Crystal; Space group; Case; Functional; Result
cubic ScCrZn4; F-43m; -; DFT-r2SCAN; "scandium site moment -0.25 μ_B; chromium site moment 3.60 μ_B; zinc site moment -0.06 μ_B"
monoclinic Cs2CuPuBr6; C2/m; -; r2SCAN+rVV10; enthalpy of formation -1.69 eV atom⁻¹
orthorhombic ScAgZnSn; Pmmm; 119Sn Mössbauer spectrum; DFT-r2SCAN; "Sn IS vs. CaSnO3 or SnO2 1.96 mm/s; Mössbauer quadrupole splitting of tin -1.77 mm/s; zz component of the Sn electric-field-gradient tensor in its principal axis system 21.4 ×10²¹ V/m²; electric field gradient asymmetry η at the tin nucleus 0.07"
cubic Mn3Fe2SiC; Fd-3m; double counting: fixed, bands: r2scan, kelvin: 600; r2SCAN+DMFT at 600 K with a fixed double counting; proportion of states on the magnetic ions at the poorer edge of the DMFT band gap, defined as 0 if the gap is absent or set by a broad band 0.00 %
triclinic C21H21NO; P1; -; r2SCAN+rVV10; "DOS effective mass md* of the conduction band 9.0 m0; effective density of states in the conduction band at room temperature 6.8e+20 per cm³; spacing of the two lowest CBs 0.06 eV; hole effective mass mh* 9.7 m0; density-of-states mass md* for holes 9.4 m0; effective density of states at the valence band edge at room temperature 7.3e+20 per cm³"
BaYCu10; Pmmm; -; DFT-r2SCAN; "reflectivity at 450 nm 51 %; reflectivity at 550 nm 55 %; reflectivity at 633 nm 62 %; reflectivity at 650 nm 64 %"
orthorhombic RhAuZn6; Fmmm; -; DFT-r2SCAN; "Rh-4d N(EF) per eV per Rh atom 0.50; Au-5d N(EF) per eV per Au atom 0.069; Zn-3d N(EF) per eV per Zn atom 0.009"
C2H5Cd2N5O8S2; P-1; -; r2SCAN+rVV10; "Cd 4d PDOS per atom integrated over occupied states 10; band center ε_4d − E_VBM of occupied Cd states -7.60 eV; C 2p PDOS per atom integrated over occupied states 1.9; band center ε_2p − E_VBM of occupied C states -7.01 eV; O 2p PDOS per atom integrated over occupied states 5.0; band center ε_2p − E_VBM of occupied O states -4.48 eV"
YScSi2O7; C2; -; DFT-r2SCAN; "band gap pressure coefficient 40.5 meV/GPa; calculated V(dE_g/dV) -6.06 eV; bulk modulus 150 GPa"
monoclinic PbFe2Cl8; C2/m; -; r2SCAN+U+rVV10; mean Fe spin moment together with the spin it induces in its surroundings 5 μ_B
Ti4C3N; R-3m; -; DFT-r2SCAN; intrinsic resistivity at 300 K 14.0 μΩ-cm
rhombohedral Tm2Fe17C3; R-3m; -; DFT-r2SCAN; "ρλ along the worst axis 25.3 ×10⁻¹⁶ Ω m²; transport spin polarization Pt 54 %"